Simulation summary

r²SCAN+rVV10 gives Ir3FeNb2 (space group Cmmm) (remark: doubtful: it includes the strain energy of another functional's geometry) a formation enthalpy of -0.48 eV per atom.
r²SCAN+rVV10 shifted to the HSE06 gap gives PdC10N2H10Cl6 (space group P-1) a refractive index extrapolated to infinite wavelength of 1.81, an optical dielectric constant of 3.27, an index of refraction n for 589 nm light of 1.86, a birefringence Δn at long wavelengths of 0.351, a birefringence (λ = 589 nm) of 0.383 and a Vd of 22.
DFT-PBEsol gives MnBa2TeO6 (space group Fm-3m) (+1.5% biaxial strain in the (001) plane) (remark: not the ground state) a softest optical mode frequency at q = 0 (negative if unstable) of 88.04 cm-1.
r²SCAN shifted to the HSE06 gap predicts that ZnP2 (space group Pna21) has a computed excess of the optical onset over the energy gap of 0.50 eV, a photon energy at which the direct absorption coefficient reaches 10 μm⁻¹ of 3.02 eV, a 589 nm absorption coefficient due to k-conserving transitions of 0.00 per μm and an ideal solar cell efficiency η (thickness L = 0.5 μm, direct absorption) of 7.6 %.
SevenNet-l3i5+D3(BJ) (machine-learned potential) predicts that AgCsO2 (space group C2/c) has a softest optical mode frequency at q = 0 (negative if unstable) of 48.01 cm-1.
HSE06 + SOC predicts that positive charge carriers (holes) in Al7GaO12 (space group R-3) has a max. power factor/τ (T = 300 K) of 14 ×10¹⁰ W/(m K² s), a max. power factor/τ (T = 600 K) of 18 ×10¹⁰ W/(m K² s) and a max. power factor/τ (T = 900 K) of 19 ×10¹⁰ W/(m K² s).
DFT-r2SCAN gives In2Sr8Ge (space group C2/m) a G-modulus of 13.5 GPa, a tensile modulus of 33.2 GPa, a Poisson coefficient of 0.23, a mass density of 3.81 g cm⁻³, a bulk modulus (K) of 19.9 GPa and a universal elastic anisotropy (AU) of 0.96.
DFT-r2SCAN gives InAu5Ag5 (space group P-1) a computed band-gap energy of 0.00 eV.
DFT-r2SCAN predicts that Ba2GaSbO6 (space group Fm-3m) (at 600 K) has a lattice heat conductivity of 3.6 W/(m·K), a lattice thermal conductivity without isotope scattering of 3.6 W/(m·K), a κ_lat (grain size 100 nm) of 3.0 W/(m·K), a thermal diffusivity α (lattice only) of 1.2 mm²/s, an isochoric heat capacity per unit volume of 3.00 MJ/(m³ K) and a heat-capacity-weighted anharmonic phonon linewidth as a percentage of frequency of 5.1.
HSE12 predicts that stannite ZnCu2SiTe4 has a computed widest DOS gap near the Fermi level EF of 1.304 eV and a computed energy separation between the highest filled and lowest empty states of 1.304 eV. Experimentally, ZnCu2SiTe4 (I-42m) has a band gap of 1.47 eV (tetragonal).
MACE-MPA-0+D3(BJ) (machine-learned potential) gives stannite-type CdCu2GeTe4 (at 2 GPa) a softest optical mode frequency at q = 0 (negative if unstable) of 32.95 cm-1.
DFT-r2SCAN predicts that Cr2N (space group P21/c) has a Cr 3d partial density of states at the Fermi level per eV per Cr atom of 0.21 and a N 2p partial density of states at the Fermi level per eV per N atom of 0.035.